When orthorhombic NbRuB (space group Pmma, no. 51) is calculated with DFT-r2SCAN, the interband ε2 (0.5 eV) is 43, the interband ε2 (0.75 eV) is 27, the interband ε2 (1 eV) is 23, the interband ε2 (1.25 eV) is 26, the interband ε2 (1.5 eV) is 30 and the interband ε2 (2 eV) is 34. We ran DFT-r2SCAN on tetragonal thallium metaborate (space group P41, no. 76) and found that its nearest neighbours (B–O) is 1.34 Å and its nearest neighbours (Tl–O) is 2.44 Å. When LiTl2NpSe4 (space group P2/m) is calculated with r2SCAN+rVV10, the electron effective mass is 1.30 electron masses. When trigonal MnTeSe (space group P3m1, no. 156) is calculated with r2SCAN+rVV10, the site moments (Mn) is 3.50 μB, the site moments (Te) is -0.25 μB and the site moments (Se) is -0.14 μB.